## TlHTe in P-1
HSE06+D3 results
unit cell volume (6 atoms): 184.1 Å³
volume per atom: 30.68 Å³

## Tc$_3$Si (technetium silicide) in Immm, No. 71
DFT (r2SCAN) results
unit cell volume (Z = 2): 108.0 Å³
volume per atom: 13.50 Å³

## Ta3Te2 in I4/mmm
rVV10 results
unit cell volume (Z = 2): 232.3 Å³

## double perovskite La$_2$ZnTiO$_6$
hybrid DFT (HSE06) results
unit cell volume (20 atoms): 246.6 Å³
volume per atom: 12.33 Å³

## ordered AlP$_{0.4}$As$_{0.6}$ in R3m, No. 160
SevenNet-0 (machine-learned potential) results
volume of the unit cell (hexagonal axes, 30 atoms): 671.1 Å³

## KLi$_2$TaTe$_4$ (potassium lithium tantalum telluride) in I$\bar{4}$2m, No. 121
r²SCAN+rVV10 results
unit cell volume: 504.8 Å³
number of formula units Z: 2

## Nb5Ru in P4/mmm
r²SCAN+D3(BJ) results
unit-cell volume (6 atoms): 101.5 Å³
volume per atom: 16.92 Å³

## Ga4In3N7 in R3m
hybrid DFT (HSE06) results
cell volume (hexagonal axes, Z = 3): 448.0 Å³

## zinc-blende HgSe
hybrid DFT (HSE06) results
unit cell volume (Z = 4): 236.6 Å³

## Ag2Cu3Al2 in C2/m
r²SCAN+rVV10 results
cell volume: 193.2 Å³
number of atoms in the cell: 14
volume per atom: 13.80 Å³

## Pd2Cu3In3 in P-62m
hybrid DFT (HSE06) results
unit cell volume (8 atoms): 134.8 Å³

## Fe$_4$IrRhSi$_2$ (iron iridium rhodium silicide) in P$\bar{4}$m2, No. 115
PET-OMat-S (machine-learned potential) results
cell volume V (8 atoms): 98.40 Å³

## 4Hb-TaS$_2$
HSE06+D3(BJ) results
volume of the conventional unit cell (Z = 4): 214.0 Å³

## Ag$_2$HgGeSe$_3$S in Cm, No. 8
HSE06+D3 results
unit cell volume: 392.0 Å³
number of atoms in the cell: 16

## intermetallic AlCu$_3$ in Pmmm, No. 47
DFT (PBEsol) results
conventional cell volume: 48.33 Å³
number of formula units Z: 1

## intermetallic La$_{12}$AlSn$_3$ in P4/mmm, No. 123
MACE-MPA-0 (machine-learned potential) results
cell volume V: 509.1 Å³
number of atoms in the cell: 16